Q: What does MACE-MPA-0 (machine-learned potential) give for CuRu5 in #187 (remark: without LO-TO splitting)?
A: The highest-frequency Γ mode without LO–TO splitting is 224 cm⁻¹.

Task: estimate the DFT (r2SCAN) result for SnPb3O8(013) surface in #71.
Answer: specific surface energy 1.1 J/m^2

Q: What does r²SCAN+rVV10 give for HfY3Sb5 in #193?
A: The Sb 5p-band center vs. EF (occupied states) is -2.83 eV.

Q: What does DFT (r2SCAN) give for Eu2BaF8 in #12?
A: The average net Bader charge per Ba atom is 1.76 e, the average net Bader charge per Eu atom is 2.32 e and the average net Bader charge per F atom is -0.80 e.

Q: What does r²SCAN+rVV10 give for InScSe2 in #166?
A: The ρ_calc is 5.27 g cm⁻³, the E_hull (compound itself excluded from the hull) is 36 meV per atom and the atomisation energy per atom is 4.43 eV per atom.

Task: estimate the r²SCAN + SOC result for ReRbF8 in #129.
Answer: spin splitting ΔEVB 0.00 meV, valence-band spin-splitting coefficient α 0.00 eV Å, spin splitting of the conduction band 0.00 meV and conduction-band spin-splitting constant α 0.00 eV Å

Task: estimate the DFT (r2SCAN) result for PtAsO4 in #109.
Answer: compression modulus 203 GPa

Q: What does DFT (r2SCAN) give for SnAlAu in #12?
A: The main component Vzz of the EFG tensor at Al is -1.44 ×10²¹ V/m², the Al quadrupolar asymmetry parameter ηQ is 0.58, the abs(CQ) for Al is 5.11 MHz, the max. NQR freq. (Al) is 1.45 MHz, the main component Vzz of the EFG tensor at Sn is -1.49 ×10²¹ V/m² and the Sn quadrupolar asymmetry parameter ηQ is 0.21.

Q: What does DFT-PBEsol give for NiRh3B2 in #12?
A: The elastic-constant Debye temperature TD is 381.3 K.

Q: What does DFT (r2SCAN) give for AlPd4Y2Si3 in #115?
A: The 400–700 nm absorption cross section per volume of a sphere in water in the small-particle limit is 26 μm²/μm³ and the 700–1350 nm absorption cross section per volume of a sphere in water in the small-particle limit is 6.8 μm²/μm³.

Task: estimate the DFT (r2SCAN) result for lanthanum calcium oxyborate in #8.
Answer: cohesive energy E_coh 6.51 eV per atom

Task: estimate the MEAM (force field) result for ZrCu in #8 (-4.5% [001] uniaxial strain, lateral dimensions fixed).
Answer: E_strain 24.12 meV per atom and uniaxial stress σ (positive in tension) -10.51 GPa

Q: What does DFT (r2SCAN) give for Ga4Au3Sr2Si2 in #65?
A: The DOS at EF is 0.33 per eV per atom.

Q: What does r²SCAN+rVV10 give for Zn2SnSe4 in I-4 (at 600 K)?
A: The percentage ratio of third-order to harmonic forces under classical thermal sampling is 27, the % of heat-carrying phonon scattering from 4ph processes is 17 and the coherence contribution to lattice thermal conductivity in percent is 4.

Task: estimate the hybrid DFT (HSE06) result for the neutral F_i defect in HPbOI in #12 (32-atom cell, μi = μi(pure element)) (remark: doubtful: it includes the strain energy of another functional's geometry).
Answer: formation energy -0.8 eV

Task: estimate the r²SCAN+rVV10 result for ThMnRa3S6 in #167.
Answer: absolute value of the spin moment μS at the Mn site (SOC included) 4.36 μ_B

Task: estimate the r²SCAN+rVV10 result for Bi4TeSe5 in #10.
Answer: ρ_calc 7.38 g cm⁻³ and atomisation energy per atom 3.00 eV per atom

Task: estimate the DFT (r2SCAN) result for a self-trapped hole (STH) in Nb3CuO8 in #14.
Answer: EST 0.16 eV

Task: estimate the HSEsol result for marcasite-type OsP2 in Pnnm.
Answer: formation enthalpy -0.7 eV per atom
In experiments on OsP2 (Pnnm), the formation enthalpy is -31.5 kcal/mol (298 K).

Task: estimate the DFT (r2SCAN) result for Fe3B4(112) surface in #71 (spin-restricted).
Answer: specific surface energy 1.8 J/m^2

Q: What does hybrid DFT (HSE06) give for UTe2Br2 in C2/m?
A: The theoretical E_gap is 0.9 eV.

Task: estimate the DFT (r2SCAN) result for Sc4MgIn5 in P4/mmm.
Answer: position of the reflectivity dip 740 nm and minimum reflectance of the dip 51 %

Task: estimate the r²SCAN+rVV10 result for monolayer ZrS2 on WSi2(110).
Answer: ideal work of separation (unrelaxed) 0.981 J/m^2, vertical separation dz at the interface 2.62 Å, WF of the contact 4.29 eV and change in vacuum level upon adsorption of the 2D material 0.934 eV

Q: What does DD-PBE0 give for Na2Hf2O5 in C2/m (+1.5% uniaxial strain along [100], other dimensions held)?
A: The theoretical E_gap is 6.7 eV.